Computed values

Cs2TlSc3F12 (space group R-3m) | r2SCAN meta-GGA | energy separation between the two highest valence bands: 1.57 eV
tetragonal Ag2BeSiTe4 (space group I-4, #82) | r²SCAN+rVV10 | energy separation between the two highest valence bands: 0.17 eV
orthorhombic Hg(HF2)2 (space group Fddd, #70) | r2SCAN meta-GGA | energy separation between the two highest valence bands: 0.00 eV
orthorhombic RbLiP2O6 (space group Fdd2, #43) | r2SCAN meta-GGA | energy separation between the two highest valence bands: 0.00 eV